First-principles data

1. amorphous Zr0.6Ta0.4O2.2/GaN interface: r2SCAN with hybrid band edges (remark: a learned potential made the glass) VBO (hole barrier) 1.081 eV
2. amorphous HfO2/4H-SiC interface: r2SCAN with hybrid band edges (remark: a learned potential made the glass) VBO (hole barrier) 2.044 eV [expt.: the interface of SiC with HfO2 (amorphous): valence band offset 1.74 eV (in size, film, approximate)]
3. BiOI monolayer on a Sc(0001) electrode: r2SCAN+rVV10 with HSE06 band edges (remark: this method failed a lab check: a barrier's change between two contacts, against spectra) p-type barrier height 2.801 eV
4. Sr3Nb–amorphous Al2O3 interface: r2SCAN with HSE06 band edges (remark: a learned potential made the glass; doubtful) p-type barrier height 5.08 eV
5. amorphous Al0.8Ga0.2O1.09N0.27/GaN interface: r2SCAN with hybrid band edges (remark: a learned potential made the glass) VBO (hole barrier) 0.241 eV
6. MnAs/ZnO(0001) interface: r2SCAN with HSE06 band edges (remark: this method failed its lab check) p-type barrier height 2.37 eV
7. crystalline Ru3Cd on amorphous HfO2 with 4.5 O/nm² between them: r2SCAN with HSE06 band edges (remark: a learned potential made the glass; doubtful) p-type barrier height 2.863 eV
8. crystalline W3Al–amorphous Al2O3 interface, with 7 interfacial O atoms per nm²: r2SCAN with HSE06 band edges (remark: a learned potential made the glass; doubtful) p-type barrier height 4.225 eV
9. Pd/Cd2SeTe(001) interface: r2SCAN with HSE06 band edges (remark: this method failed a lab check: a barrier's change between two contacts on one III–V crystal; this method failed a lab check: a barrier's change between two nitrides or other such compounds on Si or Ge) p-type barrier height 0.88 eV
10. Ni3Ru–amorphous SiO2 interface: r2SCAN with HSE06 band edges (remark: a learned potential made the glass; doubtful) p-type barrier height 4.90 eV
11. Ru3Zn–amorphous Al2O3 interface: r2SCAN with HSE06 band edges (remark: a learned potential made the glass; doubtful) p-type barrier height 4.023 eV
12. largely disordered PbZn on amorphous Al2O3: r2SCAN with HSE06 band edges (remark: a learned potential made the glass; doubtful) p-type barrier height 4.333 eV